DFT results

MgN14P8 in Cmcm, orthorhombic by DFT (r2SCAN) => calculated derivative of the smallest direct gap with respect to ln V 0.26 eV, bulk modulus B 124 GPa
C-type AlP3O9 in Cc by DFT (r2SCAN) => calculated derivative of the smallest direct gap with respect to ln V -3.22 eV, bulk modulus B 68.8 GPa
Bi2S2Se in Immm, orthorhombic by r2SCAN+rVV10 => calculated derivative of the smallest direct gap with respect to ln V 3.73 eV, bulk modulus B 35.8 GPa
LiNb3O8 in P21/c, monoclinic by DFT (r2SCAN) => calculated derivative of the smallest direct gap with respect to ln V -0.78 eV, bulk modulus B 106 GPa